Computed values

Crystal, Space group, Functional, Result, experimental value
cubic cadmium rhodium sulfide (CdRh2S4), Fd-3m, r2SCAN shifted to the HSE06 gap, long-wavelength refractive index 3.12; high-frequency dielectric constant 9.75; n at 589 nm 3.68; direct optical absorption onset E_onset at 1 μm⁻¹ 2.29 eV; calculated offset of the absorption onset above the band gap 0.35 eV; direct optical absorption onset E_onset at 10 μm⁻¹ 2.47 eV, -
C2H3CuN4, P21/c, r2SCAN+rVV10 shifted to the HSE06 gap, long-wavelength refractive index 1.89; high-frequency dielectric constant 3.56; n at 589 nm 1.93; birefringence in the long-wavelength limit 0.276; Δn at 589 nm 0.298; Abbe coefficient 25, -
rhombohedral Bi2GeS4, R-3m, r2SCAN shifted to the HSE06 gap+SOC, long-wavelength refractive index 4.20; high-frequency dielectric constant 17.6; n at 589 nm 4.61; birefringence in the long-wavelength limit 0.328; Δn at 589 nm 0.136; direct optical absorption onset E_onset at 1 μm⁻¹ 0.90 eV, -
monoclinic Br5FRb6, C2/m, r2SCAN+rVV10 shifted to the HSE06 gap, long-wavelength refractive index 1.59; high-frequency dielectric constant 2.54; n at 589 nm 1.61; birefringence in the long-wavelength limit 0.001; Δn at 589 nm 0.002; Abbe coefficient 40, -
orthorhombic C6H6CrN4S2, P2_12_12_1, r2SCAN+rVV10 shifted to the HSE06 gap, long-wavelength refractive index 1.84; high-frequency dielectric constant 3.39; n at 589 nm 1.90; birefringence in the long-wavelength limit 0.275; Δn at 589 nm 0.298; Abbe coefficient 18, -
monoclinic At4NaSc, P2/m, r2SCAN shifted to the HSE06 gap+SOC, long-wavelength refractive index 2.37; high-frequency dielectric constant 5.60; n at 589 nm 2.63; birefringence in the long-wavelength limit 0.145; Δn at 589 nm 0.346; direct optical absorption onset E_onset at 1 μm⁻¹ 1.47 eV, -
monoclinic C3H10Br3HgN, P2_1/c, r2SCAN+rVV10 shifted to the HSE06 gap, long-wavelength refractive index 1.79; high-frequency dielectric constant 3.20; n at 589 nm 1.84; birefringence in the long-wavelength limit 0.124; Δn at 589 nm 0.157; Abbe coefficient 19, -
cubic francium potassium yttrium fluoride (Fr2KYF6), Fm-3m, r2SCAN shifted to the HSE06 gap, long-wavelength refractive index 1.51; high-frequency dielectric constant 2.28; n at 589 nm 1.52; Abbe coefficient 85; direct optical absorption onset E_onset at 1 μm⁻¹ 8.44 eV; calculated offset of the absorption onset above the band gap 0.09 eV, -
monoclinic B2MoO6, C2, r2SCAN shifted to the HSE06 gap, long-wavelength refractive index 2.01; high-frequency dielectric constant 4.03; n at 589 nm 2.07; birefringence in the long-wavelength limit 0.114; Δn at 589 nm 0.135; Abbe coefficient 23, -
tetragonal Br4I2TeTl2, I4/m, r2SCAN+rVV10 shifted to the HSE06 gap, long-wavelength refractive index 2.58; high-frequency dielectric constant 6.65; n at 589 nm 2.95; birefringence in the long-wavelength limit 0.220; Δn at 589 nm 0.512; direct optical absorption onset E_onset at 1 μm⁻¹ 2.61 eV, -
orthorhombic copper scandium indium sulfide (CuSc2InS4), Cmcm, r2SCAN shifted to the HSE06 gap, long-wavelength refractive index 3.06; high-frequency dielectric constant 9.33; n at 589 nm 3.39; birefringence in the long-wavelength limit 0.065; Δn at 589 nm 0.331; direct optical absorption onset E_onset at 1 μm⁻¹ 1.20 eV, -
hexagonal antiperovskite Ba3SbN, P63/mmc, r2SCAN+rVV10 shifted to the HSE06 gap, long-wavelength refractive index 2.93; high-frequency dielectric constant 8.56; n at 589 nm 3.63; birefringence in the long-wavelength limit 0.077; Δn at 589 nm 0.038; direct optical absorption onset E_onset at 1 μm⁻¹ 1.67 eV, -
monoclinic potassium protactinium uranium nitride (K3Pa2UN6), C2/m, r2SCAN shifted to the HSE06 gap, long-wavelength refractive index 2.28; high-frequency dielectric constant 5.19; n at 589 nm 2.37; birefringence in the long-wavelength limit 0.347; Δn at 589 nm 0.394; Abbe coefficient 17, -
CuRuO3F, P-1, r2SCAN shifted to the HSE06 gap, long-wavelength refractive index 2.75; high-frequency dielectric constant 7.57; n at 589 nm 3.25; birefringence in the long-wavelength limit 0.399; Δn at 589 nm 0.587; direct optical absorption onset E_onset at 1 μm⁻¹ 2.28 eV, -
La2ZnSe4, P21/m, r2SCAN+rVV10 shifted to the HSE06 gap, long-wavelength refractive index 2.76; high-frequency dielectric constant 7.62; n at 589 nm 3.07; birefringence in the long-wavelength limit 0.141; Δn at 589 nm 0.124; direct optical absorption onset E_onset at 1 μm⁻¹ 2.39 eV, -
monoclinic C16H6CoN10, P2_1/c, r2SCAN+rVV10 shifted to the HSE06 gap, long-wavelength refractive index 1.72; high-frequency dielectric constant 2.96; n at 589 nm 1.76; birefringence in the long-wavelength limit 0.252; Δn at 589 nm 0.279; Abbe coefficient 26, -
Ca11InP9, Iba2, r2SCAN shifted to the HSE06 gap, long-wavelength refractive index 2.91; high-frequency dielectric constant 8.49; n at 589 nm 3.43; birefringence in the long-wavelength limit 0.077; Δn at 589 nm 0.089; direct optical absorption onset E_onset at 1 μm⁻¹ 2.31 eV, -
monoclinic SSe2Y2, C2/m, r2SCAN+rVV10 shifted to the HSE06 gap, long-wavelength refractive index 2.45; high-frequency dielectric constant 6.00; n at 589 nm 2.65; birefringence in the long-wavelength limit 0.038; Δn at 589 nm 0.083; direct optical absorption onset E_onset at 1 μm⁻¹ 2.79 eV, -
monoclinic C6H18I4N2Pb, P2_1/c, r2SCAN+rVV10 shifted to the HSE06 gap, long-wavelength refractive index 1.99; high-frequency dielectric constant 3.98; n at 589 nm 2.11; birefringence in the long-wavelength limit 0.051; Δn at 589 nm 0.094; Abbe coefficient 9.4, -
YBe3As3, R-3, r2SCAN shifted to the HSE06 gap, long-wavelength refractive index 3.33; high-frequency dielectric constant 11.1; n at 589 nm 4.34; birefringence in the long-wavelength limit 0.328; Δn at 589 nm 0.743; direct optical absorption onset E_onset at 1 μm⁻¹ 1.64 eV, -
trigonal rubidium lead yttrium chloride (RbPbYCl6), P-31c, r2SCAN shifted to the HSE06 gap+SOC, long-wavelength refractive index 1.75; high-frequency dielectric constant 3.07; n at 589 nm 1.79; birefringence in the long-wavelength limit 0.050; Δn at 589 nm 0.058; Abbe coefficient 25, -
K3CaHP2O8, C2/m, r2SCAN shifted to the HSE06 gap, long-wavelength refractive index 1.57; high-frequency dielectric constant 2.47; n at 589 nm 1.58; birefringence in the long-wavelength limit 0.025; Δn at 589 nm 0.026; Abbe coefficient 78, "K3CaHP2O8 (phase not stated): refractive index 1.575 (at 589 nm, greatest principal value)"
trigonal barium manganese tungsten oxide (BaMnWO6), P312, r2SCAN+U shifted to the HSE06 gap, long-wavelength refractive index 2.09; high-frequency dielectric constant 4.38; n at 589 nm 2.17; birefringence in the long-wavelength limit 0.120; Δn at 589 nm 0.145; Abbe coefficient 19, -
rhombohedral thallium mercury zirconium chloride (Tl2HgZrCl6), R3, r2SCAN+rVV10 shifted to the HSE06 gap, long-wavelength refractive index 1.97; high-frequency dielectric constant 3.87; n at 589 nm 2.05; birefringence in the long-wavelength limit 0.072; Δn at 589 nm 0.086; Abbe coefficient 16, -
triclinic cesium rubidium vanadium fluoride (Cs3Rb2VF9), P-1, r2SCAN+U shifted to the HSE06 gap, long-wavelength refractive index 1.49; high-frequency dielectric constant 2.22; n at 589 nm 1.50; birefringence in the long-wavelength limit 0.013; Δn at 589 nm 0.014; Abbe coefficient 62, -
triclinic Br2S2V, P-1, r2SCAN+rVV10 shifted to the HSE06 gap, long-wavelength refractive index 2.46; high-frequency dielectric constant 6.04; n at 589 nm 2.65; birefringence in the long-wavelength limit 0.195; Δn at 589 nm 0.275; direct optical absorption onset E_onset at 1 μm⁻¹ 2.59 eV, -
orthorhombic O4SiV2, Pnma, r2SCAN+U shifted to the HSE06 gap, long-wavelength refractive index 1.88; high-frequency dielectric constant 3.52; n at 589 nm 1.91; birefringence in the long-wavelength limit 0.031; Δn at 589 nm 0.037; Abbe coefficient 32, -
monoclinic cobalt palladium bromide (CoPdBr4), C2/c, r2SCAN+U+rVV10 shifted to the HSE06 gap, long-wavelength refractive index 2.21; high-frequency dielectric constant 4.87; n at 589 nm 2.37; birefringence in the long-wavelength limit 0.368; Δn at 589 nm 0.480; direct optical absorption onset E_onset at 1 μm⁻¹ 2.54 eV, -